Computed values

(C2H8N)2(Br2)Br2 (Pbam) | r2SCAN+D4 | unit-cell volume (Z = 2) 680.7 Å³
Cs2MgI2Cl2 (I4/mmm) | r2SCAN+rVV10 | unit-cell volume 505.0 Å³ | number of atoms in the cell 14
LaNd2SnO (P4/mmm) | PET-OMat-S (machine-learned potential) | unit-cell volume 125.1 Å³ | number of atoms in the cell 5
ordered CdS0.75Te0.25 (Pmm2) | LDA | unit-cell volume 211.4 Å³ | number of atoms in the cell 8
Ti3NbW2Al2 (I4mm) | rMS-RPBEl | unit-cell volume 261.6 Å³ | number of formula units Z 2
Ag4Zn3 (I4/mmm) | PET-MAD-S 1.6 (machine-learned potential) | unit-cell volume (14 atoms) 222.4 Å³
V5Al2C3 (R-3m) | PBEsol | unit-cell volume (hexagonal axes, Z = 3) 333.5 Å³
ScPdGa (P-62m) | r2SCAN | unit-cell volume (9 atoms) 154.3 Å³
Ba3SrGe2Se8 (Pm) | PBEsol | unit-cell volume 412.3 Å³ | number of formula units Z 1 | volume per atom 29.45 Å³
Ti3In (Pm-3m) | PBE | unit-cell volume (Z = 1) 72.40 Å³
AuZnAs (P-42m) | r2SCAN | unit-cell volume 231.9 Å³ | number of formula units Z 4 | volume per atom 19.32 Å³
BaSrAlTaO6 (F-43m) | r2SCAN | unit-cell volume (40 atoms) 490.9 Å³ | volume per atom 12.27 Å³
trizinc diantimonide (P-3m1) | PET-OMAD-S (machine-learned potential) | unit-cell volume 107.0 Å³ | number of formula units Z 1
Be3CdS4 (P-43m) | PBEsol | unit-cell volume (8 atoms) 132.8 Å³
ordered ZnTe0.5S0.5 (P-4m2) | Stillinger-Weber (force field) | unit-cell volume (4 atoms) 96.92 Å³
Sc3Y2Ga2N7 (R3m) | MACE-MPA-0 (machine-learned potential) | unit-cell volume (hexagonal axes) 497.9 Å³ | number of formula units Z 3 | volume per atom 11.85 Å³